First-principles data

Sn2Nb2O7 (C2/m, #12); derived from HSE06, and from the study of self-trapping (r2SCAN, with the carrier's self-interaction removed), with any spin-orbit correction; calculated energy gap, corrected for any spin-orbit coupling, minus the depth of the self-trapped electron state below the CBM: 1.55 eV
KNaTiGeO5 (Cmme); derived from HSE06, and from the study of self-trapping (r2SCAN, with the carrier's self-interaction removed), with any spin-orbit correction; calculated energy gap, corrected for any spin-orbit coupling, minus the depth of the self-trapped electron state below the CBM: 2.77 eV